DFT results

When Bi2CuSbO4(TeO3)2 (space group P-1) is calculated with r²SCAN, the total magnetic moment is 0.00 μB per formula unit.
We ran r²SCAN+rVV10 on Hf$_{2}$Te$_{4}$O$_{11}$Cl$_{2}$ (space group P-1) and found that its magnetic moment per formula unit is 0.00 μB.